DFT results

Cd4PbSeTe4 in I4/mmm, no. 139, at the lattice parameters of PbSn4SeTe4
functional: HSE06 hybrid DFT
calculated Eg: 0.00 eV

Sc6C3Se2 in C2/m, no. 12
functional: r2SCAN meta-GGA
elastic constant C44: 64.3 GPa
elastic constant C55: 68.0 GPa
elastic constant C66: 75.3 GPa
elastic constant C15: -10.1 GPa
elastic constant C25: 10.8 GPa
elastic constant C35: 0.3 GPa